Simulation summary

Compound, Symmetry, Method, Remark, Result
YCuSe2, P2/m, r2SCAN, -, m_e* 0.41 m0
Sc2ZnAl3, P63/mmc, r2SCAN, -, principal component of the electric field gradient at the scandium site -0.63 ×10²¹ V/m²; η_Q(Sc) 0.00; abs(C_Q) for Sc 3.33 MHz; highest-frequency Sc NQR line 0.713 MHz; principal component of the electric field gradient at the zinc site 1.91 ×10²¹ V/m²; η_Q(Zn) 0.00
Y2TeO6, P21/c, r2SCAN, -, formation enthalpy -2.72 eV atom⁻¹
As2Pd3Sr, "C2/m, #12", r2SCAN, -, L* (CIELAB colour) 72; color coordinate a* 2; yellowness (b*) 5; CIELAB chroma C* 5
Cr7Ge, Pm-3, r2SCAN, -, V/N 13.2 Å^3/atom
MnCo2InN, P4/mmm, r2SCAN, -, B_0 178 GPa
P4SiSnZn2, "I-4, #82", "full matrix elements in PBEsol, on HSE06's bands", -, full-matrix-element hole mobility 230 cm2/V·s
Ag2S6Sc2Zr, "P-31m, #162", r2SCAN + spin-orbit coupling, "The undoped crystal's own electrons and holes change the coefficient by 10 μV/K or more up to 10¹⁸ per cm³ at 900 K, and the second set's often at heavier doping and lower temperature too. Those values hang on the gap, and on giving electrons and holes the same relaxation time. r2SCAN usually makes a gap too narrow. HSE06 gives these bands a gap of 1.69 eV", intrinsic Seebeck coefficient at 600 K 120 uV/K; intrinsic Seebeck coefficient at 900 K 110 uV/K